Q: What does r2SCAN with HSE06 band edges give for N_O in magnesium orthotellurate (No. 148) (18f site at (0.03, 0.19, 0.88))?
A: The emission width at 300 K (hole capture at charge -1) is 0.69 eV.

Task: estimate the r2SCAN+rVV10 with HSE06 band edges result for N_S in PdGeS3 (No. 12) (site multiplicity 4, Wyckoff letter i, coordinates 0.13, 0, 0.97).
Answer: emission width at 300 K (electron capture at charge 0) 0.34 eV

Q: What does r2SCAN+rVV10 with HSE06 band edges give for Al on Ge's site in delta-GeS2 (I41/acd) (remark: further charges may be stable)?
A: The emission width at 300 K (electron capture at charge 0) is 0.52 eV.

Task: estimate the r2SCAN with HSE06 band edges result for Pt_i in Na2PtSe2 (No. 36) (remark: further charges may be stable).
Answer: emission width at 300 K (electron capture at charge +1) 0.24 eV

Task: estimate the r2SCAN with HSE06 band edges result for Mg_i in clinopyroxene magnesium metagermanate (remark: further charges may be stable).
Answer: emission width at 300 K (hole capture at charge 0) 0.75 eV

Q: What does DD-RSH-CAM give for N_i in hafnium silicate (No. 141)?
A: The emission width at 300 K (electron capture at charge 0) is 0.96 eV.

Q: What does r2SCAN+rVV10 with HSE06 band edges give for Ni_Mg in MgZnSe2 (No. 33) (remark: further charges may be stable)?
A: The emission width at 300 K (hole capture at charge -1) is 0.26 eV.

Q: What does HSE06 give for Ta_i in cubic scandium oxide (No. 206)?
A: The emission width at 300 K (electron capture at charge +5) is 0.68 eV.

Task: estimate the r2SCAN+rVV10 with HSE06 band edges result for Sn_Na in K3Na2SnP3 (No. 64) (8d: 0.24, 0, 0).
Answer: emission width at 300 K (electron capture at charge +2) 0.36 eV

Task: estimate the r2SCAN with HSE06 band edges result for Dy_Al in Rh2O3(II)-type alumina.
Answer: emission width at 300 K (electron capture at charge +1) 0.86 eV

Task: estimate the r2SCAN with HSE06 band edges result for O vacancy in delafossite CuGaO2 (R-3m) (remark: further charges may be stable).
Answer: emission width at 300 K (electron capture at charge +1) 0.43 eV

Q: What does r2SCAN with HSE06 band edges give for Mg_Sc in RbBaScSi3O9 (No. 14) (remark: further charges may be stable)?
A: The emission width at 300 K (electron capture at charge 0) is 0.82 eV.

Task: estimate the r2SCAN with HSE06 band edges result for V_Zn in Zn2GaPN4 (No. 82) (2c (0, 0.5, 0.25)) (remark: further charges may be stable).
Answer: emission width at 300 K (electron capture at charge -1) 0.57 eV

Task: estimate the r2SCAN with HSE06 band edges result for N_O in NaBa4Sb3O12 (No. 229) (12d: 0.25, 0, 0.5).
Answer: emission width at 300 K (hole capture at charge -1) 0.59 eV

Q: What does r2SCAN+rVV10 with HSE06 band edges give for v_O in beta-vanadium pentoxide (2e Wyckoff site, (x, y, z) = (0.68, 0.25, 0.0)) (remark: further charges may be stable)?
A: The emission width at 300 K (hole capture at charge +1) is 0.59 eV.

Q: What does r2SCAN with HSE06 band edges give for Nb on W's site in double perovskite Ba2MgWO6 (Fm-3m)?
A: The emission width at 300 K (electron capture at charge 0) is 0.60 eV.

Q: What does r2SCAN+rVV10 with HSE06 band edges give for I_i in K3OI (No. 221)?
A: The emission width at 300 K (electron capture at charge 0) is 0.41 eV.

Task: estimate the r2SCAN+rVV10 with HSE06 band edges result for Sr on In's site in SrIn2Se4 (Fddd) (site 32h at 0.09 0.0 0.95) (remark: further charges may be stable).
Answer: emission width at 300 K (electron capture at charge 0) 0.41 eV

Task: estimate the r2SCAN+rVV10 with HSE06 band edges result for Te on Ga's site in Ga2TeSe2 (I41md) (remark: further charges may be stable; From another starting structure this defect rearranged the whole cell, so a lower form exists, its energies are upper limits, and its levels may be wrong).
Answer: emission width at 300 K (electron capture at charge 0) 0.37 eV

Q: What does r2SCAN with HSE06 band edges give for F_O in Ca2LaNbO6 (No. 7) (2a (0.97, 0.47, 0.81)) (remark: further charges may be stable)?
A: The emission width at 300 K (hole capture at charge 0) is 0.69 eV.

Q: What does r2SCAN with HSE06 band edges give for F_O in GaAl3O6 (No. 148) (18f site at (0.0, 0.31, 0.13)) (remark: further charges may be stable)?
A: The emission width at 300 K (hole capture at charge 0) is 0.90 eV.

Task: estimate the r2SCAN+rVV10 with HSE06 band edges result for interstitial Cl in Rb2CdCl4 (I4/mmm).
Answer: emission width at 300 K (electron capture at charge 0) 0.76 eV

Task: estimate the r2SCAN with HSE06 band edges result for Sr vacancy in SrGa2Si2O8 (P21/c) (remark: further charges may be stable).
Answer: emission width at 300 K (electron capture at charge -1) 0.78 eV

Task: estimate the r2SCAN with HSE06 band edges result for N on O's site in Mg3ZnO4 (P-43m).
Answer: emission width at 300 K (hole capture at charge -1) 0.58 eV